Computed values

Crystal	Space group	Functional	Largest principal static electronic refractive index n(0)	Oscillator energy in the single-oscillator model of refractive index dispersion [eV]
GeSi₇	P4̄3m	r²SCAN with the gap of HSE06, with independent particles	3.36	4.4